First-principles data

Formula	Symmetry	Theory	Result
CuGaSeTe	I2_12_12_1	HSE06	unit cell volume (Z = 4) 397.5 Å³
Ta3NbO6	P-1	r2SCAN	unit cell volume 273.7 Å³; number of formula units Z 2; volume per atom 13.69 Å³